DFT results

DFT-r2SCAN gives Ir3LaBa4O12 (C2/m, No. 12) an elastic constant C11 of 160 GPa, an elastic constant C12 of 70.6 GPa, an elastic constant C13 of 95.1 GPa, an elastic constant C22 of 166 GPa, an elastic constant C23 of 87.0 GPa and an elastic constant C33 of 193 GPa.

DFT-r2SCAN gives ZrLi2S3 (C2/m, No. 12) a theoretical band gap Eg of 1.80 eV.

r2SCAN+U predicts that MnBaF4 (Cmc2_1, No. 36) has an avg. on-site spring constant k of Ba of 102 N/m, an avg. on-site spring constant k of Mn of 175 N/m and an avg. on-site spring constant k of F of 76 N/m.

B3LYP predicts that WO3 (P-421m) (+0.75% biaxial strain in the (001) plane) has a minimum optical phonon frequency ω_min at the Γ point (imaginary modes negative) of 60.88 1/cm.

r2SCAN+rVV10 gives TaS4 (C2/c, No. 15) a pressure derivative of the band gap of -182 meV/GPa, a theoretical hydrostatic deformation potential of the gap (dE_g/dlnV) of 3.23 eV, a theoretical hydrostatic deformation potential of the lowest direct gap (dE/d ln V) of 3.05 eV and a bulk modulus B of 17.8 GPa.

DFT-r2SCAN gives the (100) surface of Mn2Sb3Te (Pm) (ending in half a plane of Mn over Te) an electron work function of 5.00 eV.

r2SCAN+rVV10 with HSE06 band edges gives P6_3/mmc Ti(0001) on I-42d ZnGeP2(110) (remark: this method failed a lab check: a barrier's change between two metals on one substrate) an electron barrier height of 0.923 eV and a hole barrier height of 0.944 eV.

DFT-r2SCAN gives InAuPr (P-62m, No. 189) a position of the reflectivity dip of 530 nm and a dip reflectivity R_dip of 51 %.

DFT-r2SCAN predicts that Ta3Ba2O9 (P-3m1, No. 164) has a r.m.s. velocity on the Fermi surface of 6.00 10⁵ m/s, an ωp (E ∥ a) of 3.41 eV, a plasma frequency for light polarized along b of 3.41 eV and a plasma energy along the c direction of 3.36 eV.

DFT-r2SCAN gives MnNbSi (P-62m, No. 189) a formation enthalpy of -0.60 eV per atom.

DFT-r2SCAN predicts that inverse Heusler NiFe2Si has a Fe 3d orbital occupancy per atom of 6.8, a centre of gravity of the occupied Fe 3d states with respect to the Fermi energy of -2.91 eV, a Ni 3d orbital occupancy per atom of 8.9, a centre of gravity of the occupied Ni 3d states with respect to the Fermi energy of -2.95 eV, a Si 3p orbital occupancy per atom of 3.3 and a centre of gravity of the occupied Si 3p states with respect to the Fermi energy of -5.00 eV.

TASK predicts that Ga3Co4Cr (P4/mmm, No. 123) has a N(E) within ~0.2 eV of EF of 0.487 states/eV per atom, a spin polarisation of the electronic states near the Fermi level of 50.65 % and a largest local magnetic moment (spin contribution) of 2.158 Bohr magnetons.

r2SCAN + SOC gives CuAlOSe (P4/nmm) (remark: The undoped crystal's own electrons and holes change the coefficient by 10 μV/K or more up to 10²¹ per cm³ at 300 K, up to 10²¹ at 600 K and up to 10²¹ at 900 K, and the second set's often at heavier doping and lower temperature too. Those values hang on the overlap, and on giving electrons and holes the same relaxation time. r2SCAN can close a real gap. HSE06 gives these bands no gap) a thermoelectric power of the undoped crystal parallel to the a axis at 300 K of 40 μV K⁻¹, a thermoelectric power of the undoped crystal parallel to the a axis at 600 K of 50 μV K⁻¹, a thermoelectric power of the undoped crystal parallel to the a axis at 900 K of 49 μV K⁻¹, a c-axis Seebeck coefficient αc (undoped, T = 300 K) of 25 μV K⁻¹, a c-axis Seebeck coefficient αc (undoped, T = 600 K) of 38 μV K⁻¹ and a c-axis Seebeck coefficient αc (undoped, T = 900 K) of 37 μV K⁻¹.

DFT-r2SCAN predicts that RhCo (Pnma, No. 62) has a density of 10.68 g/cm^3, an average distance from each atom to its closest neighbor of 2.571 Å, a unit-cell parameter a of 4.600 Å, a lattice constant b of 4.201 Å, a lattice parameter c of 5.209 Å and a mean Rh-site bond distance (CN = 12) of 2.616 Å.

r2SCAN+rVV10 with HSE06 band edges gives Fm-3m Ba2MgWO6(110) with a Pnma GdScO3(001) overlayer (remark: 4f levels left out) a valence band offset ΔEv (positive if lower in Ba2MgWO6) of 0.22 eV and a conduction band offset ΔEc (positive if lower in Ba2MgWO6) of 2.21 eV.

DFT-r2SCAN gives Sn2Ta (Fddd, No. 70) a Ta RMS displacement per axis at 0 K of 0.028 Å and a Sn RMS displacement per axis at 0 K of 0.039 Å.